Computed values

K2UI8 in C2/m by r²SCAN+rVV10 → VBM-referenced center of mass of the occupied I 5p partial DOS -1.76 eV
CsKEu2Bi2 in P4mm, tetragonal by r²SCAN+rVV10 → VBM-referenced center of mass of the occupied Eu 4f partial DOS -0.09 eV, bismuth 6s occupation number per atom 1.6, VBM-referenced center of mass of the occupied Bi 6s partial DOS -10.21 eV, bismuth 6p occupation number per atom 4.1, VBM-referenced center of mass of the occupied Bi 6p partial DOS -1.60 eV
Rb2SrPaS4 in P2/m by r²SCAN+rVV10 → VBM-referenced center of mass of the occupied S 3p partial DOS -3.19 eV
BaTlBi in P3m1, trigonal by r²SCAN+rVV10 → VBM-referenced center of mass of the occupied Bi 6s partial DOS -10.39 eV, bismuth 6p occupation number per atom 3.9, VBM-referenced center of mass of the occupied Bi 6p partial DOS -1.68 eV
CsSb4Cl13 in I-4 by r²SCAN+rVV10 → VBM-referenced center of mass of the occupied Cl 3p partial DOS -1.66 eV
AgGa5S8 in P-42m, tetragonal by r2SCAN meta-GGA → VBM-referenced center of mass of the occupied S 3p partial DOS -3.29 eV
Rb3CrPu2Te6 in C2/m by r²SCAN+rVV10 → VBM-referenced center of mass of the occupied Pu 5f partial DOS -0.65 eV, tellurium 5s occupation number per atom 1.7, VBM-referenced center of mass of the occupied Te 5s partial DOS -10.34 eV, tellurium 5p occupation number per atom 4.7, VBM-referenced center of mass of the occupied Te 5p partial DOS -1.96 eV
LiGdTe2 in R-3m, rhombohedral by r²SCAN+rVV10 → VBM-referenced center of mass of the occupied Te 5p partial DOS -1.92 eV
Ca3Ga2Sb4 in C2/c, monoclinic by r²SCAN+rVV10 → VBM-referenced center of mass of the occupied Sb 5p partial DOS -2.67 eV
ZnMnAl4Se8 in C2, monoclinic by r2SCAN meta-GGA → VBM-referenced center of mass of the occupied Se 4p partial DOS -2.25 eV
RbPuGe2Cl8 in P-1, triclinic by r²SCAN+U → VBM-referenced center of mass of the occupied Ge 4s partial DOS -5.79 eV, germanium 4p occupation number per atom 1.5, chlorine 3p occupation number per atom 5.4, VBM-referenced center of mass of the occupied Cl 3p partial DOS -2.60 eV
RbSn3Cl7 in C2/m, monoclinic by r²SCAN+rVV10 → VBM-referenced center of mass of the occupied Cl 3p partial DOS -2.64 eV